Calculated properties

At the vdW-DF-cx level, In2CO [I-42d] shows a DOS within ~0.2 eV of EF of 0.123 states/eV per atom.

At the DFT (r2SCAN) level, La2RhGa4Sn2 [I4/mmm] shows a principal EFG component Vzz at the La site of -1.16 ×10²¹ V/m², an EFG asymmetry parameter η at the La site of 0.00, a La quadrupolar coupling constant CQ (absolute value) of 5.78 MHz, a highest zero-field quadrupole resonance frequency of the La nuclei of 1.24 MHz, a principal EFG component Vzz at the Ga site of -2.24 ×10²¹ V/m² and an EFG asymmetry parameter η at the Ga site of 0.85.

At the DFT (r2SCAN) level, Ta6Ni16Ge7 [Fm-3m] shows a principal EFG component Vzz at the Ta site of 9.89 ×10²¹ V/m², an EFG asymmetry parameter η at the Ta site of 0.00, a Ta quadrupolar coupling constant CQ (absolute value) of 758 MHz and a highest zero-field quadrupole resonance frequency of the Ta nuclei of 162 MHz.

According to r2SCAN+rVV10 with HSE06 band edges, the tetragonal AgAlS2(101)/hexagonal BN(0001) heterointerface has a valence band offset ΔEv (positive if lower in BN) of 0.34 eV and a conduction band offset ΔEc (positive if lower in BN) of -1.99 eV.

At the DFT (r2SCAN) level, RaLuSi4N7 [P6_3mc] shows an average Ra Bader charge of 1.51 e, an average Lu Bader charge of 2.14 e, an average Si Bader charge of 3.13 e and an average N Bader charge of -2.31 e.

According to HSEsol, Sc2InN3 [P2/m] has a calculated bandgap of 1.8 eV.

According to r2SCAN+D3(BJ), TiSn2Se6 [P-31m] has a crystal density of 5.569 g/cm3, an average distance from each atom to its closest neighbor of 2.620 Å, a unit cell dimension a of 6.531 Å, a lattice parameter c of 6.127 Å and an average distance from the Se site to its 3 nearest neighbors of 2.666 Å.

According to DFT (r2SCAN), K2HgCl4·H2O [Pbam] has an energy above the convex hull of 0.0 meV atom⁻¹, a cohesion energy of 2.95 eV atom⁻¹, a crystal density of 3.41 g/cm3 and an E_form (SOC) of -1.465 eV atom⁻¹.

According to DFT (r2SCAN), La14MgSn [P4/mmm] has a heat of formation of -0.1 eV atom⁻¹.

At the hybrid DFT (HSE06) level, Ca4Ag3F12 [Im-3] shows a calculated bandgap Eg for a single spin orientation of 5.13 eV.

At the DFT (r2SCAN) level, CaMg3O4 [Pmmm] (at 300 K) shows a phonon frequency below which 50% of the heat is carried for a grain size of 100 nm of 159 cm^-1 and a phonon frequency below which 90% of the heat is carried for a grain size of 100 nm of 388 cm^-1.

At the HSE06 with r2SCAN's spin-orbit shift level, the SnSe/MoSi2N4 vdW heterojunction shows a calculated Eg(MoSi2N4) of 2.396 eV and a calculated Eg(SnSe) of 1.510 eV.

According to r2SCAN+U, KMnCr2O8 [P-1] has an electron band mass of 12.00 m_0.

At the hybrid DFT (HSE06) level, the gallium-nitrogen pair (Ga_{Zr}–N_{O}) in monoclinic ZrO2 (remark: Ga_Zr–N_O(+6) may not be converged; shallow levels aren't counted) shows a highest stable q of 6 e.

At the r2SCAN with spin–orbit coupling level, ZnInAlS4 [I-4] shows a r²SCAN energy gap with spin-orbit interaction of 2.67 eV.

At the DFT (r2SCAN) level, amorphous Co79Hf15Mo6 (remark: a learned potential made the glass) shows a harmonic vibrational heat capacity per unit mass at 500 K of 0.307 J/g·K and a harmonic vibrational heat capacity per unit mass at 600 K of 0.309 J/g·K.